Within derived from AMSET without the carriers' screening of phonons (r2SCAN's bands fitted to HSE06's, with spin-orbit coupling), and from the phonons' Boltzmann equation (r2SCAN+rVV10), K2Ni3Se4 in Fddd is found to have a peak p-type ZT at 600 K with the lattice thermal conductivity scaled from 300 K of 0.71.